Compound	Space group	Method	Result
ordered InSe0.5S0.5	R3m, No. 160	SevenNet-l3i5+D3(BJ) (machine-learned potential)	cell volume V (hexagonal axes) 337.3 Å³; number of atoms in the cell 12
WSn3S4Se4	R3m, No. 160	DFT (PBEsol)	volume of the conventional unit cell (hexagonal axes, Z = 3) 876.2 Å³; volume per atom 24.34 Å³
MgCdAuI5	C2/m, No. 12	r2SCANh	unit cell volume 1225 Å³; number of formula units Z 4; volume per atom 38.28 Å³
wurtzite InAs	P63mc	r2SCAN+D4	cell volume V (Z = 2) 112.8 Å³; volume per atom 28.20 Å³
AlBiO4	P3221, No. 154	SevenNet-l3i5+D3(BJ) (machine-learned potential)	unit cell volume (18 atoms) 263.3 Å³
BaLaAlO4	I4mm, No. 107	DFT (PBEsol)	unit-cell volume 186.5 Å³; number of formula units Z 2
In3GaP2As2	Pm, No. 6	DFT (PBEsol)	unit cell volume 202.3 Å³; number of formula units Z 1
magnesium germanium diarsenide (MgGeAs2)	P3m1, No. 156	SCAN	cell volume (Z = 1) 100.4 Å³
Sc3Al	P63/mmc	DFT (PBEsol)	unit cell volume (8 atoms) 167.8 Å³
platinum monogermanide (PtGe)	P63mc, No. 186	DFT (LDA)	cell volume V (Z = 2) 65.74 Å³; volume per atom 16.44 Å³
MnGaGe	P4/nmm	DFT (r2SCAN)	unit cell volume (6 atoms) 94.97 Å³; volume per atom 15.83 Å³
TiSi2-type titanium digermanide	-	DFT (r2SCAN)	cell volume V 380.0 Å³; number of atoms in the cell 24
thallium lead triiodide (TlPbI3)	Pm-3m, No. 221	BLYP	conventional cell volume 276.0 Å³; number of atoms in the cell 5
InAlS2	Pnma	rev-vdW-DF2	conventional cell volume 382.0 Å³; number of formula units Z 4
perovskite KMgF3	Pm-3m	vdW-DF-C09	conventional cell volume 64.64 Å³; number of atoms in the cell 5
Mg2PtIn	P4/mmm, No. 123	DFT (r2SCAN)	cell volume V (Z = 1) 75.56 Å³
Sc16GaGe7Se32	P-43m, No. 215	HSEsol	cell volume 1389 Å³; number of formula units Z 1
MgSnPbBr6	P312, No. 149	DFT (r2SCAN)	unit cell volume (Z = 1) 288.6 Å³
Zn2HfO4	Pc	DFT (r2SCAN)	volume of the conventional unit cell (56 atoms) 640.6 Å³
HgZn4S4Se	Imm2, No. 44	PET-OMat-S (machine-learned potential)	unit cell volume 442.1 Å³; number of formula units Z 2
half-Heusler ZrIrSb	-	r2SCAN+rVV10	cell volume 251.4 Å³; number of formula units Z 4; volume per atom 20.95 Å³
ZrNiSi	Pnma	DFT (r2SCAN)	cell volume 178.2 Å³; number of atoms in the cell 12
La3SeS2	P-3m1, No. 164	r2SCAN+SOC	unit cell volume (Z = 1) 158.9 Å³
HgTaO3	Pm-3m, No. 221	SevenNet-0 (machine-learned potential)	volume of the conventional unit cell 65.26 Å³; number of formula units Z 1
MgZnO2	P-4m2, No. 115	MACE-MPA-0 (machine-learned potential)	unit cell volume 49.03 Å³; number of formula units Z 1
RbFeF6	R-3m	DFT (r2SCAN)	unit cell volume (hexagonal axes) 360.1 Å³; number of formula units Z 3
Ta3Fe2	I4/mmm, No. 139	EAM (force field)	cell volume V 149.6 Å³; number of formula units Z 2
PbTaCSn	P3m1, No. 156	DFT (PBEsol)	cell volume V 84.58 Å³; number of atoms in the cell 4
NbBiCl	P3m1, No. 156	rev-vdW-DF2	volume of the conventional unit cell 70.26 Å³; number of formula units Z 1; volume per atom 23.42 Å³
wurtzite zinc telluride	P63mc, No. 186	DFT (PBEsol)	unit cell volume 111.7 Å³; number of atoms in the cell 4
LaAl2Ge2	P-3m1	DFT (PBEsol)	conventional cell volume (Z = 1) 110.0 Å³; volume per atom 22.00 Å³
SrCaAgMg	Cm, No. 8	DFT (r2SCAN)	unit-cell volume 1034 Å³; number of atoms in the cell 32